Simulation summary

compound, space group, functional, "E_onset (direct absorption, α = 1/μm) [eV]", theoretical optical absorption onset relative to E_g [eV], "E_onset (direct absorption, α = 10/μm) [eV]", α_dir(589 nm) [per μm], limiting efficiency of a 0.5-micrometre-thick solar cell based on the direct absorption spectrum [%]
Cu2Co(AsO4)2, P-1, r2SCAN+U shifted to the HSE06 gap, 3.61, 0.20, 3.83, 0.00, 0.8